DFT results

At the DFT-r2SCAN level, In6AlAsSb6 (space group Imm2, #44) shows a unit cell volume of 930.9 Å³ and a number of atoms in the cell of 28. According to r2SCAN+U+rVV10, Mn2Si4O11 (space group P-1, #2) has a unit cell volume (Z = 1) of 231.0 Å³. At the r2SCAN+D3(BJ) level, Cl (space group C2/m, #12) (remark: doubtful) shows a unit cell volume of 214.9 Å³ and a number of atoms in the cell of 8. At the DFT-PBEsol level, Ca2ZrPtO6 (space group C2/m, #12) shows a unit cell volume of 238.2 Å³ and a number of formula units Z of 2. According to vdW-DF-cx, NbPt2S2Se4 (space group P3m1, #156) has a unit cell volume (Z = 1) of 183.6 Å³. According to DFT-HSE06, Ag10W3O14 (space group P2, #3) has a unit cell volume of 426.9 Å³, a number of formula units Z of 1 and a volume per atom of 15.81 Å³. According to DFT-PBEsol, Ga6As5N (space group P31m, #157) has a unit cell volume (Z = 1) of 243.8 Å³. At the r2SCAN+rVV10 level, Mg5TeO6(TeO3)2 (space group P3, #143) shows a unit cell volume (Z = 1) of 252.4 Å³ and a volume per atom of 12.62 Å³.